r²SCAN gives HfRhTi2 (P4/mmm) an E_above_hull of 85 meV per atom, a cohesive energy E_c of 5.71 eV atom⁻¹, an electronic density of states at the Fermi level N(E_F) of 1.11 per eV per atom, an unenhanced Sommerfeld coefficient γ of 10.44 mJ/(mol K²), a volumetric mass density of 9.22 g/cm^3 and a DFT+SOC formation energy of -0.425 eV atom⁻¹.

r²SCAN predicts that Ag6La2Zn3 (P-62m) has an E_above_hull of 69 meV per atom, a cohesive energy E_c of 2.88 eV atom⁻¹, an electronic density of states at the Fermi level N(E_F) of 0.57 per eV per atom, an unenhanced Sommerfeld coefficient γ of 14.6 mJ/(mol K²) and a volumetric mass density of 8.00 g/cm^3.